First-principles data

Formula & Space group & Case & Functional & Result \\
\hline
InAl$_5$As$_3$P$_3$ & P3m1, trigonal & - & PBEsol & volume 22 Å³/atom \\
Pd$_8$PtBi$_2$ & Immm, orthorhombic & - & r2SCAN & states at Fermi level with spin-orbit coupling 0.68 per eV per atom \\
Pt$_5$Cu & P$\bar{6}$2m, hexagonal & - & PBEsol & reflectance at 589 nm 69.12 %; refractive index at 589 nm 2.256; extinction coefficient at 589 nm 4.315; refractive index at 193 nm 1.543; extinction coefficient at 193 nm 1.273 \\
AlGaTa$_2$O$_8$ & Cm, monoclinic & - & r2SCAN & energy of formation -3.0 eV/atom \\
KLiCoO$_3$ & Cmcm, orthorhombic & - & HSE06 & calculated band gap 1.9 eV \\
K$_2$(OH)Br & P2$_1$/m, monoclinic & Cl at the O position & r²SCAN with HSE06 band edges & unpaired electrons (charge +1) 0.00; unpaired electrons (charge 0) 1; unpaired electrons (charge -1) 0.00 \\
WFe2B4 & Immm & - & r2SCAN & volume 8 Å³/atom \\
CoIrSb$_2$ & P$\bar{3}$m1, trigonal & antimony-121 Mössbauer spectra & r2SCAN & isomer shift against InSb (Sb) 1.50 mm/s; quadrupole coupling (Sb) -2.99 mm/s; field gradient Vzz (Sb) 6.82 ×10²¹ V/m²; field gradient's asymmetry (Sb) 0.03 \\